Formula; Space group; Theory; Result
trigonal Hg5SeS4; #156; r²SCAN+rVV10; "elastic tensor component C11 77.6 GPa; elastic tensor component C12 53.5 GPa; elastic tensor component C13 45.5 GPa; elastic tensor component C33 89.9 GPa; elastic tensor component C44 10.4 GPa; elastic tensor component C14 -0.6 GPa"
monoclinic SrCaSn(PO4)2; #11; r2SCAN; "elastic tensor component C44 6.6 GPa; elastic tensor component C55 4.3 GPa; elastic tensor component C66 23.5 GPa; elastic tensor component C15 0.3 GPa; elastic tensor component C25 2.4 GPa; elastic tensor component C35 7.1 GPa"